{"compound": "HfSiP₂N₆", "space_group": "C2/c, No. 15", "method": "PBEsol, harmonic", "edge ratio ν_high/ν_low of the lowest-frequency vibrational band gap calculated with PBEsol (1 if no gap opens)": 1.13, "E_ZPE from PBEsol phonons [meV atom⁻¹]": 104.3, "S_vib (298 K, PBEsol) [J/(mol K)]": 111}
{"compound": "ThSbAs", "space_group": "I4/mmm, No. 139", "method": "PBEsol, harmonic", "edge ratio ν_high/ν_low of the lowest-frequency vibrational band gap calculated with PBEsol (1 if no gap opens)": 1, "E_ZPE from PBEsol phonons [meV atom⁻¹]": 22.0, "S_vib (298 K, PBEsol) [J/(mol K)]": 122.7}
{"compound": "SrMgBiH", "space_group": "P-3m1", "system": "element: Sr", "method": "PBEsol, harmonic", "edge ratio ν_high/ν_low of the lowest-frequency vibrational band gap calculated with PBEsol (1 if no gap opens)": 1.46, "E_ZPE from PBEsol phonons [meV atom⁻¹]": 52.1, "S_vib (298 K, PBEsol) [J/(mol K)]": 140.8, "mean vibration frequency ⟨ω⟩ of strontium atoms with the PBEsol functional [cm⁻¹]": 79, "PBEsol ⟨F⟩ of Sr [N/m]": 40, "one-dimensional root mean square displacement of strontium atoms at 0 K (PBEsol) [Å]": 0.0552}
{"compound": "Rh₃Pb₇", "space_group": "Im-3m, No. 229", "method": "PBEsol, harmonic", "edge ratio ν_high/ν_low of the lowest-frequency vibrational band gap calculated with PBEsol (1 if no gap opens)": 1.05, "E_ZPE from PBEsol phonons [meV atom⁻¹]": 16.6, "S_vib (298 K, PBEsol) [J/(mol K)]": 486}
{"compound": "Na2CdH4", "space_group": "Fddd", "method": "PBEsol, harmonic", "edge ratio ν_high/ν_low of the lowest-frequency vibrational band gap calculated with PBEsol (1 if no gap opens)": 1.87, "E_ZPE from PBEsol phonons [meV atom⁻¹]": 99.2, "S_vib (298 K, PBEsol) [J/(mol K)]": 148.4, "harmonic Cv(298 K) from PBEsol [J/(mol K)]": 110.6}
{"compound": "Ta2N3", "space_group": "P-4m2", "system": "element: N, at: M", "method": "PBEsol, harmonic", "edge ratio ν_high/ν_low of the lowest-frequency vibrational band gap calculated with PBEsol (1 if no gap opens)": 1.58, "E_ZPE from PBEsol phonons [meV atom⁻¹]": 77.7, "S_vib (298 K, PBEsol) [J/(mol K)]": 83.0, "harmonic Cv(298 K) from PBEsol [J/(mol K)]": 87.5, "PBEsol minimum phonon frequency at M (imaginary frequencies shown as negative) [cm⁻¹]": 147, "mean vibration frequency ⟨ω⟩ of nitrogen atoms with the PBEsol functional [cm⁻¹]": 578}
{"compound": "CsK₂BiF₆", "space_group": "Pmmm, No. 47", "method": "PBEsol, harmonic", "edge ratio ν_high/ν_low of the lowest-frequency vibrational band gap calculated with PBEsol (1 if no gap opens)": 1.07, "E_ZPE from PBEsol phonons [meV atom⁻¹]": 31.4, "S_vib (298 K, PBEsol) [J/(mol K)]": 349}
{"compound": "ThSi2-type barium digermanide (BaGe2)", "method": "PBEsol, harmonic", "edge ratio ν_high/ν_low of the lowest-frequency vibrational band gap calculated with PBEsol (1 if no gap opens)": 1.32, "E_ZPE from PBEsol phonons [meV atom⁻¹]": 20.4, "S_vib (298 K, PBEsol) [J/(mol K)]": 130.8}
{"compound": "Sc₅Sn₃", "space_group": "P6₃/mcm, No. 193", "method": "PBEsol, harmonic", "edge ratio ν_high/ν_low of the lowest-frequency vibrational band gap calculated with PBEsol (1 if no gap opens)": 1.04, "E_ZPE from PBEsol phonons [meV atom⁻¹]": 29.7, "S_vib (298 K, PBEsol) [J/(mol K)]": 272.8}
{"compound": "TaWSe", "space_group": "P4/nmm", "method": "PBEsol, harmonic", "edge ratio ν_high/ν_low of the lowest-frequency vibrational band gap calculated with PBEsol (1 if no gap opens)": 1, "E_ZPE from PBEsol phonons [meV atom⁻¹]": 25.4, "S_vib (298 K, PBEsol) [J/(mol K)]": 112.2, "harmonic Cv(298 K) from PBEsol [J/(mol K)]": 72.0}
{"compound": "Ca₄Rh₆TlP₆", "space_group": "Im-3m, No. 229", "method": "PBEsol, harmonic", "edge ratio ν_high/ν_low of the lowest-frequency vibrational band gap calculated with PBEsol (1 if no gap opens)": 1.1, "E_ZPE from PBEsol phonons [meV atom⁻¹]": 38.6, "S_vib (298 K, PBEsol) [J/(mol K)]": 496}
{"compound": "Ti₂SiC MAX phase", "system": "element: Si", "method": "PBEsol, harmonic", "edge ratio ν_high/ν_low of the lowest-frequency vibrational band gap calculated with PBEsol (1 if no gap opens)": 1.41, "E_ZPE from PBEsol phonons [meV atom⁻¹]": 67.5, "S_vib (298 K, PBEsol) [J/(mol K)]": 70.4, "mean vibration frequency ⟨ω⟩ of silicon atoms with the PBEsol functional [cm⁻¹]": 238, "PBEsol ⟨F⟩ of Si [N/m]": 112, "one-dimensional root mean square displacement of silicon atoms at 0 K (PBEsol) [Å]": 0.0551}
{"compound": "PaB12", "space_group": "Fm-3m", "method": "PBEsol, harmonic", "edge ratio ν_high/ν_low of the lowest-frequency vibrational band gap calculated with PBEsol (1 if no gap opens)": 1.73, "E_ZPE from PBEsol phonons [meV atom⁻¹]": 115.3, "S_vib (298 K, PBEsol) [J/(mol K)]": 110, "harmonic Cv(298 K) from PBEsol [J/(mol K)]": 168}
{"compound": "LaAu₂Si₂", "space_group": "I4/mmm, No. 139", "system": "element: Au", "method": "PBEsol, harmonic", "edge ratio ν_high/ν_low of the lowest-frequency vibrational band gap calculated with PBEsol (1 if no gap opens)": 1.62, "E_ZPE from PBEsol phonons [meV atom⁻¹]": 30.1, "S_vib (298 K, PBEsol) [J/(mol K)]": 188.0, "mean vibration frequency ⟨ω⟩ of gold atoms with the PBEsol functional [cm⁻¹]": 75, "PBEsol ⟨F⟩ of Au [N/m]": 84, "one-dimensional root mean square displacement of gold atoms at 0 K (PBEsol) [Å]": 0.0359}
{"compound": "filled skutterudite CaOs4Sb12", "space_group": "Im-3", "system": "element: Ca", "method": "PBEsol, harmonic", "edge ratio ν_high/ν_low of the lowest-frequency vibrational band gap calculated with PBEsol (1 if no gap opens)": 1, "E_ZPE from PBEsol phonons [meV atom⁻¹]": 23.8, "S_vib (298 K, PBEsol) [J/(mol K)]": 680, "mean vibration frequency ⟨ω⟩ of calcium atoms with the PBEsol functional [cm⁻¹]": 59, "PBEsol ⟨F⟩ of Ca [N/m]": 11}
{"compound": "Hf₃Ge₂", "space_group": "P4/mbm, No. 127", "system": "element: Ge", "method": "PBEsol, harmonic", "edge ratio ν_high/ν_low of the lowest-frequency vibrational band gap calculated with PBEsol (1 if no gap opens)": 1.23, "E_ZPE from PBEsol phonons [meV atom⁻¹]": 28.1, "S_vib (298 K, PBEsol) [J/(mol K)]": 176.5, "mean vibration frequency ⟨ω⟩ of germanium atoms with the PBEsol functional [cm⁻¹]": 196, "PBEsol ⟨F⟩ of Ge [N/m]": 173, "one-dimensional root mean square displacement of germanium atoms at 0 K (PBEsol) [Å]": 0.0362}